First-principles data

With PET-MAD-S 1.6 (machine-learned potential), we obtain for YSi2 (Fm-3m) a cell volume (12 atoms) of 289.9 Å³ and a volume per atom of 24.16 Å³.
With DFT (PBE), we obtain for rhombohedral NaCu₃O₂ (sodium copper oxide) (R3̄m, rhombohedral) a conventional cell volume (hexagonal axes, 18 atoms) of 275.7 Å³.
Calculations on tetragonal EuCo₂Ge₂ (europium cobalt germanide) (I4/mmm, tetragonal) with DFT (PBEsol) yield a volume of the conventional unit cell of 159.2 Å³ and a number of formula units Z of 2.
Calculations on RuIrNiAl (R3m) with DFT (PBE) yield a cell volume V (hexagonal axes) of 326.3 Å³, a number of formula units Z of 6 and a volume per atom of 13.60 Å³.
With r2SCAN+rVV10, we obtain for Pb4AtI7 (Cm) a unit cell volume (24 atoms) of 1025 Å³.
Calculations on tetragonal TiSiO₄ (I4̄, tetragonal) with DFT (PBEsol) yield a volume of the conventional unit cell (Z = 2) of 245.5 Å³.
Calculations on cubic KBaP (potassium barium phosphide) (F4̄3m, cubic) with DFT (r2SCAN) yield a volume of the conventional unit cell (12 atoms) of 445.3 Å³ and a volume per atom of 37.11 Å³.
With PET-OMat-S (machine-learned potential), we obtain for Heusler ZrRu₂Sn a volume of the unit cell (16 atoms) of 270.8 Å³.